Computed values

At the r²SCAN+rVV10, at 0 K, by one route level, ferrielectric CuInP2S6 shows a P_s of 4.3 μC/cm2. Measurements on it find a spontaneous polarisation of 3.01 μC/cm² (monoclinic layered, single crystal, 298 K, bulk crystal, out-of-plane polarisation).
According to r2SCAN, Sr2CaWO6 in Pmmn has a P_s of 0.0 μC/cm2.
At the r2SCAN level, Bi3O4F in C2, No. 5 shows a P_s of 6.7 μC/cm2, a ferroelectric switching barrier (upper bound) of 0.2 meV per atom, an upper bound on the polar well depth of 0.2 meV per atom and an energy of the nonpolar reference structure relative to the polar phase of 0.2 meV per atom.
At the r2SCAN level, ordered LiTa0.25Nb0.75O3 in R3, No. 146 shows a P_s of 77.9 μC/cm2, a ferroelectric switching barrier (upper bound) of 25.1 meV per atom, an upper bound on the polar well depth of 25.1 meV per atom, an upper bound on the theoretical polarization switching field of 10.4 MV/cm and an energy of the nonpolar reference structure relative to the polar phase of 25.1 meV per atom.
According to r2SCAN, PbGa2O4 in Ama2, No. 40 has a P_s of 101 μC/cm2, a ferroelectric switching barrier (upper bound) of 159 meV per atom, an upper bound on the polar well depth of 151 meV per atom, an upper bound on the theoretical polarization switching field of 56.7 MV/cm and an energy of the nonpolar reference structure relative to the polar phase of 151 meV per atom.
At the r2SCAN level, low-temperature Li3AsO4 shows a P_s of 91.9 μC/cm2, a ferroelectric switching barrier (upper bound) of 128 meV per atom, an upper bound on the polar well depth of 128 meV per atom, an upper bound on the theoretical polarization switching field of 46.7 MV/cm and an energy of the nonpolar reference structure relative to the polar phase of 128 meV per atom.
At the r2SCAN level, Bi3ZrNbO9 in P2_1, No. 4 shows a P_s of 55.6 μC/cm2, a ferroelectric switching barrier (upper bound) of 33.0 meV per atom, an upper bound on the polar well depth of 33.0 meV per atom, an upper bound on the theoretical polarization switching field of 10.2 MV/cm and an energy of the nonpolar reference structure relative to the polar phase of 33.0 meV per atom.
According to r²SCAN+rVV10, Ba2ScGaS5 in Cmc21 has a P_s of 31.6 μC/cm2, a ferroelectric switching barrier (upper bound) of 175 meV per atom, an upper bound on the polar well depth of 175 meV per atom, an upper bound on the theoretical polarization switching field of 86.6 MV/cm and an energy of the nonpolar reference structure relative to the polar phase of 175 meV per atom.
According to r2SCAN, ordered Ba0.5Ca0.5Al2O4 in Imm2, No. 44 has a P_s of 86.9 μC/cm2, a ferroelectric switching barrier (upper bound) of 100 meV per atom, an upper bound on the polar well depth of 91.1 meV per atom, an upper bound on the theoretical polarization switching field of 41.1 MV/cm and an energy of the nonpolar reference structure relative to the polar phase of 91.1 meV per atom.
According to r2SCAN, Pb3Zr2TiO9 in Cm, No. 8 has a P_s of 82.5 μC/cm2, a ferroelectric switching barrier (upper bound) of 46.8 meV per atom, an upper bound on the polar well depth of 46.8 meV per atom, an upper bound on the theoretical polarization switching field of 11.9 MV/cm and an energy of the nonpolar reference structure relative to the polar phase of 46.8 meV per atom.
According to r²SCAN+rVV10, Sr2GeSe4 in P2_1, No. 4 has a P_s of 12.9 μC/cm2, a ferroelectric switching barrier (upper bound) of 5.7 meV per atom, an upper bound on the polar well depth of 5.7 meV per atom, an upper bound on the theoretical polarization switching field of 3.9 MV/cm and an energy of the nonpolar reference structure relative to the polar phase of 5.7 meV per atom.